| compound | space group | system | functional | remark | result |
|---|---|---|---|---|---|
| Zr3Pd4As4 | Pm | electrons | r2SCAN with spin–orbit coupling | The undoped crystal's own electrons and holes change the coefficient by 10 μV/K or more up to 10²¹ per cm³ at 300 K, up to 10²¹ at 600 K and up to 10²¹ at 900 K, and the second set's often at heavier doping and lower temperature too. Those values, of which some even have their sign reversed, hang on the overlap, and on giving electrons and holes the same relaxation time. r2SCAN can close a real gap. HSE06 gives these bands no gap | Seebeck coefficient at 600 K (doping 1e+18 per cm³) 2 μV/K; Seebeck coefficient at 600 K (doping 1e+19 per cm³) 1 μV/K; Seebeck coefficient at 600 K (doping 1e+20 per cm³) -3 μV/K; Seebeck coefficient at 600 K (doping 1e+21 per cm³) -29 μV/K |
| Ca2MgO3 | Immm | electrons | r2SCAN with spin–orbit coupling | - | Seebeck coefficient at 600 K (doping 1e+18 per cm³) -590 μV/K; Seebeck coefficient at 600 K (doping 1e+19 per cm³) -394 μV/K; Seebeck coefficient at 600 K (doping 1e+20 per cm³) -217 μV/K; Seebeck coefficient at 600 K (doping 1e+21 per cm³) -90 μV/K |
| BiGaCl4 | C2/c | electrons | HSE06 with spin–orbit coupling | - | Seebeck coefficient at 600 K (doping 1e+18 per cm³) -655 μV/K; Seebeck coefficient at 600 K (doping 1e+19 per cm³) -457 μV/K; Seebeck coefficient at 600 K (doping 1e+20 per cm³) -260 μV/K; Seebeck coefficient at 600 K (doping 1e+21 per cm³) -73 μV/K |
| LaBS₃ | Pna2₁ | p-type transport | r2SCAN with spin–orbit coupling | - | Seebeck coefficient at 600 K (doping 1e+18 per cm³) 792 μV/K; Seebeck coefficient at 600 K (doping 1e+19 per cm³) 594 μV/K; Seebeck coefficient at 600 K (doping 1e+20 per cm³) 396 μV/K; Seebeck coefficient at 600 K (doping 1e+21 per cm³) 198 μV/K |
| Ba₃Ta₂O₈ | R3̄m | p-type transport | HSE06 with spin–orbit coupling | - | Seebeck coefficient at 600 K (doping 1e+18 per cm³) 834 μV/K; Seebeck coefficient at 600 K (doping 1e+19 per cm³) 636 μV/K; Seebeck coefficient at 600 K (doping 1e+20 per cm³) 438 μV/K; Seebeck coefficient at 600 K (doping 1e+21 per cm³) 239 μV/K |
| Ag₂MgSnS₄ | I4̄ | p-type transport | HSE06 with spin–orbit coupling | - | Seebeck coefficient at 600 K (doping 1e+18 per cm³) 691 μV/K; Seebeck coefficient at 600 K (doping 1e+19 per cm³) 493 μV/K; Seebeck coefficient at 600 K (doping 1e+20 per cm³) 303 μV/K; Seebeck coefficient at 600 K (doping 1e+21 per cm³) 145 μV/K |
| BaSr₅O₆ | C2/m | electron carriers | r2SCAN with spin–orbit coupling | - | Seebeck coefficient at 600 K (doping 1e+18 per cm³) -608 μV/K; Seebeck coefficient at 600 K (doping 1e+19 per cm³) -411 μV/K; Seebeck coefficient at 600 K (doping 1e+20 per cm³) -220 μV/K; Seebeck coefficient at 600 K (doping 1e+21 per cm³) -69 μV/K |
| Cs₂SnSe₃ | C2/m | p-type transport | r2SCAN with spin–orbit coupling | - | Seebeck coefficient at 600 K (doping 1e+18 per cm³) 747 μV/K; Seebeck coefficient at 600 K (doping 1e+19 per cm³) 549 μV/K; Seebeck coefficient at 600 K (doping 1e+20 per cm³) 351 μV/K; Seebeck coefficient at 600 K (doping 1e+21 per cm³) 154 μV/K |
| ZrSnS3 | Pnma | electrons | HSE06 with spin–orbit coupling | - | Seebeck coefficient at 600 K (doping 1e+18 per cm³) -657 μV/K; Seebeck coefficient at 600 K (doping 1e+19 per cm³) -459 μV/K; Seebeck coefficient at 600 K (doping 1e+20 per cm³) -262 μV/K; Seebeck coefficient at 600 K (doping 1e+21 per cm³) -83 μV/K |
| NbSe₂Cl₂ | P1̄ | electron carriers | HSE06 with spin–orbit coupling | - | Seebeck coefficient at 600 K (doping 1e+18 per cm³) -725 μV/K; Seebeck coefficient at 600 K (doping 1e+19 per cm³) -527 μV/K; Seebeck coefficient at 600 K (doping 1e+20 per cm³) -328 μV/K; Seebeck coefficient at 600 K (doping 1e+21 per cm³) -131 μV/K |
| BiGaSe3 | Ama2 | holes | HSE06 with spin–orbit coupling | - | Seebeck coefficient at 600 K (doping 1e+18 per cm³) 688 μV/K; Seebeck coefficient at 600 K (doping 1e+19 per cm³) 491 μV/K; Seebeck coefficient at 600 K (doping 1e+20 per cm³) 297 μV/K; Seebeck coefficient at 600 K (doping 1e+21 per cm³) 118 μV/K |
| BeCdGe₂As₄ | I4̄ | p-type transport | HSE06 with spin–orbit coupling | - | Seebeck coefficient at 600 K (doping 1e+18 per cm³) 532 μV/K; Seebeck coefficient at 600 K (doping 1e+19 per cm³) 341 μV/K; Seebeck coefficient at 600 K (doping 1e+20 per cm³) 181 μV/K; Seebeck coefficient at 600 K (doping 1e+21 per cm³) 78 μV/K |
| Cu9SbAs2S12 | I-42m | holes | HSE06 with spin–orbit coupling | - | Seebeck coefficient at 600 K (doping 1e+18 per cm³) 577 μV/K; Seebeck coefficient at 600 K (doping 1e+19 per cm³) 458 μV/K; Seebeck coefficient at 600 K (doping 1e+20 per cm³) 263 μV/K; Seebeck coefficient at 600 K (doping 1e+21 per cm³) 94 μV/K |
| Hg₂CdTe₃ | Cc | electron carriers | r2SCAN with spin–orbit coupling | The undoped crystal's own electrons and holes change the coefficient by 10 μV/K or more up to 10¹⁸ per cm³ at 300 K, up to 10¹⁸ at 600 K and up to 10¹⁹ at 900 K, and the second set's often at heavier doping and lower temperature too. Those values hang on the gap, and on giving electrons and holes the same relaxation time. r2SCAN can close a real gap. HSE06 gives these bands a gap of 0.18 eV | Seebeck coefficient at 600 K (doping 1e+18 per cm³) -74 μV/K; Seebeck coefficient at 600 K (doping 1e+19 per cm³) -78 μV/K |
| ThReB₄ | Cmmm | electron carriers | HSE06 with spin–orbit coupling | - | Seebeck coefficient at 600 K (doping 1e+18 per cm³) -8 μV/K; Seebeck coefficient at 600 K (doping 1e+19 per cm³) -8 μV/K; Seebeck coefficient at 600 K (doping 1e+20 per cm³) -8 μV/K; Seebeck coefficient at 600 K (doping 1e+21 per cm³) -7 μV/K |
| Mg₂ZnCrN₄ | I4̄2m | electron carriers | r2SCAN with spin–orbit coupling | The undoped crystal's own electrons and holes change the coefficient by 10 μV/K or more up to 10¹⁸ per cm³ at 900 K, and the second set's often at heavier doping and lower temperature too. Those values hang on the gap, and on giving electrons and holes the same relaxation time. r2SCAN usually makes a gap too narrow. HSE06 gives these bands a gap of 1.91 eV | Seebeck coefficient at 600 K (doping 1e+18 per cm³) -617 μV/K; Seebeck coefficient at 600 K (doping 1e+19 per cm³) -419 μV/K; Seebeck coefficient at 600 K (doping 1e+20 per cm³) -230 μV/K; Seebeck coefficient at 600 K (doping 1e+21 per cm³) -84 μV/K |
| CsBF₄ | Pnma | p-type transport | HSE06 with spin–orbit coupling | The holes are so heavy that they may hop rather than move in bands, which the calculation assumes | Seebeck coefficient at 600 K (doping 1e+18 per cm³) 875 μV/K; Seebeck coefficient at 600 K (doping 1e+19 per cm³) 676 μV/K; Seebeck coefficient at 600 K (doping 1e+20 per cm³) 478 μV/K; Seebeck coefficient at 600 K (doping 1e+21 per cm³) 280 μV/K |
| KAlP₄O₁₂ | C2/m | electron carriers | r2SCAN with spin–orbit coupling | - | Seebeck coefficient at 600 K (doping 1e+18 per cm³) -508 μV/K; Seebeck coefficient at 600 K (doping 1e+19 per cm³) -312 μV/K; Seebeck coefficient at 600 K (doping 1e+20 per cm³) -136 μV/K |
| beta-Zr₂O(PO₄)₂ | - | electron carriers | r2SCAN with spin–orbit coupling | - | Seebeck coefficient at 600 K (doping 1e+18 per cm³) -754 μV/K; Seebeck coefficient at 600 K (doping 1e+19 per cm³) -556 μV/K; Seebeck coefficient at 600 K (doping 1e+20 per cm³) -357 μV/K; Seebeck coefficient at 600 K (doping 1e+21 per cm³) -158 μV/K |
| CaSiF₆ | Fm3̄m | p-type transport | HSE06 with spin–orbit coupling | The holes are so heavy that they may hop rather than move in bands, which the calculation assumes | Seebeck coefficient at 600 K (doping 1e+18 per cm³) 890 μV/K; Seebeck coefficient at 600 K (doping 1e+19 per cm³) 692 μV/K; Seebeck coefficient at 600 K (doping 1e+20 per cm³) 493 μV/K; Seebeck coefficient at 600 K (doping 1e+21 per cm³) 294 μV/K |
| 2H-MoSe₂ | - | p-type transport | HSE06 with spin–orbit coupling | - | Seebeck coefficient at 600 K (doping 1e+18 per cm³) 581 μV/K; Seebeck coefficient at 600 K (doping 1e+19 per cm³) 385 μV/K; Seebeck coefficient at 600 K (doping 1e+20 per cm³) 204 μV/K; Seebeck coefficient at 600 K (doping 1e+21 per cm³) 84 μV/K |
| bütschliite K₂Ca(CO₃)₂ | - | p-type transport | r2SCAN with spin–orbit coupling | - | Seebeck coefficient at 600 K (doping 1e+18 per cm³) 735 μV/K; Seebeck coefficient at 600 K (doping 1e+19 per cm³) 537 μV/K; Seebeck coefficient at 600 K (doping 1e+20 per cm³) 340 μV/K; Seebeck coefficient at 600 K (doping 1e+21 per cm³) 158 μV/K |
| tetragonal Ag₂CdI₄ | I4̄2m | p-type transport | r2SCAN with spin–orbit coupling | - | Seebeck coefficient at 600 K (doping 1e+18 per cm³) 632 μV/K; Seebeck coefficient at 600 K (doping 1e+19 per cm³) 435 μV/K; Seebeck coefficient at 600 K (doping 1e+20 per cm³) 247 μV/K; Seebeck coefficient at 600 K (doping 1e+21 per cm³) 94 μV/K |
| SrTa₂O₆ | P3̄1m | electron carriers | HSE06 with spin–orbit coupling | - | Seebeck coefficient at 600 K (doping 1e+18 per cm³) -790 μV/K; Seebeck coefficient at 600 K (doping 1e+19 per cm³) -592 μV/K; Seebeck coefficient at 600 K (doping 1e+20 per cm³) -395 μV/K; Seebeck coefficient at 600 K (doping 1e+21 per cm³) -209 μV/K |
| BaAu₂S₂ | I4₁/amd | p-type transport | r2SCAN with spin–orbit coupling | - | Seebeck coefficient at 600 K (doping 1e+18 per cm³) 675 μV/K; Seebeck coefficient at 600 K (doping 1e+19 per cm³) 476 μV/K; Seebeck coefficient at 600 K (doping 1e+20 per cm³) 280 μV/K; Seebeck coefficient at 600 K (doping 1e+21 per cm³) 99 μV/K |
| Ca₂Bi₂O₅ | P2₁/c | electron carriers | r2SCAN with spin–orbit coupling | - | Seebeck coefficient at 600 K (doping 1e+18 per cm³) -653 μV/K; Seebeck coefficient at 600 K (doping 1e+19 per cm³) -455 μV/K; Seebeck coefficient at 600 K (doping 1e+20 per cm³) -258 μV/K; Seebeck coefficient at 600 K (doping 1e+21 per cm³) -70 μV/K |
| KNdPdO₃ | C2/m | electron carriers | HSE06 | - | Seebeck coefficient at 600 K (doping 1e+18 per cm³) -678 μV/K; Seebeck coefficient at 600 K (doping 1e+19 per cm³) -479 μV/K; Seebeck coefficient at 600 K (doping 1e+20 per cm³) -280 μV/K; Seebeck coefficient at 600 K (doping 1e+21 per cm³) -88 μV/K |
| AgScSe₂ | P3̄m1 | electron carriers | HSE06 with spin–orbit coupling | - | Seebeck coefficient at 600 K (doping 1e+18 per cm³) -658 μV/K; Seebeck coefficient at 600 K (doping 1e+19 per cm³) -460 μV/K; Seebeck coefficient at 600 K (doping 1e+20 per cm³) -268 μV/K; Seebeck coefficient at 600 K (doping 1e+21 per cm³) -111 μV/K |
| Ag₆TaVS₈ | P4̄m2 | electron carriers | HSE06 with spin–orbit coupling | - | Seebeck coefficient at 600 K (doping 1e+18 per cm³) -756 μV/K; Seebeck coefficient at 600 K (doping 1e+19 per cm³) -557 μV/K; Seebeck coefficient at 600 K (doping 1e+20 per cm³) -358 μV/K; Seebeck coefficient at 600 K (doping 1e+21 per cm³) -155 μV/K |
| rock-salt ErAs | - | electron carriers | r2SCAN with spin–orbit coupling | The undoped crystal's own electrons and holes change the coefficient by 10 μV/K or more up to 10²⁰ per cm³ at 300 K, up to 10²¹ at 600 K and up to 10²¹ at 900 K, and the second set's often at heavier doping and lower temperature too. Those values hang on the overlap, and on giving electrons and holes the same relaxation time. r2SCAN can close a real gap. In the DFT code and without spin-orbit coupling, HSE06 gives these bands no gap | Seebeck coefficient at 600 K (doping 1e+18 per cm³) -14 μV/K; Seebeck coefficient at 600 K (doping 1e+19 per cm³) -14 μV/K; Seebeck coefficient at 600 K (doping 1e+20 per cm³) -16 μV/K; Seebeck coefficient at 600 K (doping 1e+21 per cm³) -24 μV/K |
| rock-salt ZnO | - | electron carriers | HSE06 with spin–orbit coupling | - | Seebeck coefficient at 600 K (doping 1e+18 per cm³) -395 μV/K; Seebeck coefficient at 600 K (doping 1e+19 per cm³) -205 μV/K; Seebeck coefficient at 600 K (doping 1e+20 per cm³) -65 μV/K |
| Tl3BSe3 | P21/m | electrons | HSE06 with spin–orbit coupling | - | Seebeck coefficient at 600 K (doping 1e+18 per cm³) -571 μV/K; Seebeck coefficient at 600 K (doping 1e+19 per cm³) -374 μV/K; Seebeck coefficient at 600 K (doping 1e+20 per cm³) -190 μV/K; Seebeck coefficient at 600 K (doping 1e+21 per cm³) -55 μV/K |